First-principles data

MnCo₃Al₄ intermetallic (P4/mmm, no. 123) was studied in r2SCAN meta-GGA, where its net spin moment equals 0.2 μ_B/atom.
Within r²SCAN+rVV10, potassium thallium cerium selenide (K₂TlCeSe₄) (P2/m, no. 10) is found to have a Vzz(Tl) of 10.7 ×10²¹ V/m² and a quadrupole asymmetry parameter for thallium of 0.33.
In₂TeO₆ (P321, no. 150) was studied in r2SCAN meta-GGA, where its In-projected mean phonon frequency equals 171 cm⁻¹, its Te-projected mean phonon frequency equals 262 cm⁻¹ and its O-projected mean phonon frequency equals 466 cm⁻¹.
The (100) surface of CoBi3 (P2/c) was studied in r²SCAN+rVV10, where its surface energy γ equals 0.3 J/m^2.
Holes in YNbPt2Sn2 (Pmn21) was studied in HSE06 + SOC, where its thermopower at 300 K for a doping level of 1e+18 cm⁻³ equals 550 uV/K, its thermopower at 300 K for a doping level of 1e+19 cm⁻³ equals 352 uV/K, its thermopower at 300 K for a doping level of 1e+20 cm⁻³ equals 161 uV/K and its thermopower at 300 K for a doping level of 1e+21 cm⁻³ equals 35 uV/K.
Within r²SCAN shifted to the HSE06 gap, sodium gallium oxide (NaGaO₂) (R3̄m, no. 166) is found to have a RI at 589 nm (polarization ⊥ c) of 1.83 and a refractive index along the c axis at 589 nm of 1.75.
Within GGA-PBEsol, rubidium rhodium hydride (Rb₃RhH₆) (Fm3̄m, no. 225) is found to have a Hill shear modulus of 15.17 GPa, an isotropic Young's modulus in the Voigt–Reuss–Hill (VRH) scheme of 37.91 GPa, a c11 of 51.92 GPa, a c12 of 11.82 GPa and a c44 of 12.58 GPa.
K2HgSe (Fm-3m) was studied in GGA-PBEsol, where its lowest optical phonon frequency at Γ (imaginary shown as negative) equals 47.39 cm⁻¹, its direction-averaged optical dielectric constant equals 6.721, its directionally averaged long-wavelength refractive index equals 2.593 and its ne − no equals 0.000.
Electron carriers in thenardite (Na₂SO₄) was studied in HSE06 + SOC, where its maximum PF/τ at 300 K equals 3.0 ×10¹⁰ W/(m K² s), its maximum PF/τ at 600 K equals 8.5 ×10¹⁰ W/(m K² s) and its maximum PF/τ at 900 K equals 15 ×10¹⁰ W/(m K² s).
NaAlO2 (Pna21) was studied in r2SCAN meta-GGA, where its hole effective mass along [010] equals 3.7 m_e, its hole eff. mass (c direction) equals 4.2 m_e and its hole effective mass along the a axis equals 7.1 m_e.
Within HSE06 hybrid DFT, sodium copper scandium fluoride (Na₂CuScF₇) (Pnma, no. 62) is found to have a max abs(m) in Cu atomic spheres of 0.83 Bohr magnetons.
Substitutional F on the O site (F_O) in yttrium copper oxide (Y₃CuO₆) (P1̄, no. 2) (2i, frac. coords. 0.48 0.74 0.98, atomic μ fixed by the host's decomposition phases) was studied in r²SCAN with HSE06 band edges (remark: further charges may be stable), where its charge-state +1 formation energy (EF at the VB maximum) equals -1.12 eV.